At the r²SCAN+rVV10 level, Sn4GeS10 (R-3m) shows a magnetic moment of 0.00 μB/formula unit. According to r²SCAN+rVV10, cubic CoSbTe (P2$_{1}$3) has a total spin moment of 0.00 μB/formula unit. According to r²SCAN, CuTe (Cmcm) has a magnetic moment per formula unit of 0.00 μB. At the GGA-PBEsol level, trigonal FePtNi (P3m1) (remark: another spin order may be lower) shows a net magnetic moment of 3.77 μB per formula unit. According to r²SCAN+rVV10, Mg12Zn3MoTe16 (I-42m) (remark: the magnetic order is undecided) has a net moment per formula unit of 4.00 μB. At the r²SCAN level, YCuSeS (P3m1) shows a magnetic moment of 0.00 μB per formula unit. According to r²SCAN+rVV10, orthorhombic Eu$_{2}$Te$_{5}$ (Cmcm) (remark: the magnetic order is undecided) has a magnetic moment of 6.41 μB/formula unit. At the r²SCAN+rVV10 level, α-SrCN$_{2}$ shows a magnetic moment of 0.00 μB/formula unit. At the r²SCAN level, tetragonal La$_{2}$Mn$_{2}$O$_{3}$S$_{2}$ (I4/mmm) (remark: not the ground state) shows a net magnetic moment of 10.00 μB per formula unit. At the r²SCAN level, orthorhombic CdZnO$_{2}$ (Pmn2$_{1}$) shows a magnetic moment of 0.00 μB/formula unit. According to GGA-PBEsol, orthorhombic InMnF$_{3}$ (Ama2) (remark: not the ground state; doubtful: it relaxed to a cell whose proportions differ from the given one's by over 8%) has a magnetic moment per formula unit of 5.0 μB. According to GGA-PBE, trigonal Cs$_{3}$MoF$_{6}$ (P$\bar{3}$1c) has a total magnetic moment of 3.0 μB per formula unit. According to GGA-PBEsol, awaruite (FeNi$_{3}$) has a net magnetic moment of 4.80 μB/formula unit. At the r²SCAN level, tetragonal BaCa$_{2}$BN$_{3}$ (P4/mmm) shows a magnetic moment per formula unit of 0.00 μB. At the r²SCAN level, monoclinic BaAgCuSiTe$_{4}$ (Cc) shows a net magnetic moment of 0.00 μB/formula unit. At the r²SCAN level, orthorhombic SrMg$_{4}$O$_{5}$ (Pmmn) shows a total magnetization of 0.00 μB per formula unit. At the r²SCAN level, orthorhombic Na$_{6}$Cd$_{2}$S$_{5}$ (Imm2) shows a total spin moment per formula unit of 0.00 μB. According to HSE, Pu4AsP3 (Pm-3m) (remark: another spin order may be lower) has a magnetic moment per formula unit of 19.89 μB. According to r²SCAN+rVV10, orthorhombic SrI$_{2}$ (Pnma) has a total spin moment of 0.00 μB per formula unit. At the r²SCAN+rVV10 level, 1T-HfSe2 (P-3m1) shows a total spin moment of 0.00 μB per formula unit. At the HSE level, monoclinic Cu$_{2}$GaAlO$_{4}$ (C2/c) shows a total magnetization of 0.00 μB per formula unit. At the r²SCAN level, AsPO5 (P212121) shows a total spin moment of 0.00 μB per formula unit. According to LDA, cubic Cs$_{2}$MoZnF$_{6}$ (Fm$\bar{3}$m) (remark: another spin order may be lower) has a magnetic moment per formula unit of 2.0 μB. At the r²SCAN+U level, tetragonal NiGaCrO$_{4}$ (P4$_{1}$22) shows a magnetic moment of 0.00 μB per formula unit. According to HSE, monoclinic Ag$_{7}$NbS$_{6}$ (Pc) has a total magnetic moment of 0.00 μB/formula unit. According to r²SCAN+rVV10, rhombohedral Ag$_{2}$TeBr$_{6}$ (R$\bar{3}$) has a total magnetic moment per formula unit of 0.00 μB. At the r²SCAN level, Ba2GeO3 (Pnma) shows a total spin moment of 0.00 μB per formula unit. According to r²SCAN, rhombohedral Zr$_{3}$NbC$_{4}$ (R$\bar{3}$m) has a total spin moment per formula unit of 0.00 μB. According to r²SCAN, tetragonal Ir$_{3}$Pt$_{5}$P$_{3}$ (I4$_{1}$md) has a net magnetic moment of 0.00 μB/formula unit. According to r²SCAN+rVV10, rhombohedral Ca$_{3}$C$_{16}$Br$_{2}$ (R$\bar{3}$m) has a magnetic moment of 0.00 μB/formula unit. According to r²SCAN, orthorhombic Sc$_{5}$Si$_{4}$ (Cmce) has a total magnetic moment per formula unit of 0.00 μB. At the rVV10 level, cubic Fe$_{3}$O$_{4}$ shows a net magnetic moment of 4.00 μB/formula unit.